## AgBi$_2$S$_4$ in Fd$\bar{3}$m
r2SCAN+rVV10 results
volume of the unit cell (Z = 8): 1426 Å³
volume per atom: 25.46 Å³

## HfTi$_2$B$_6$ in P6/mmm
r2SCAN results
cell volume V: 81.09 Å³
number of atoms in the cell: 9
volume per atom: 9.010 Å³

## Sr5CaZn4Ga2 in P3m1
r2SCAN results
unit cell volume: 341.0 Å³
number of formula units Z: 1
volume per atom: 28.42 Å³

## scandium(III) bromide in R$\bar{3}$
HSE06+D3 results
unit cell volume (hexagonal axes): 764.5 Å³
number of formula units Z: 6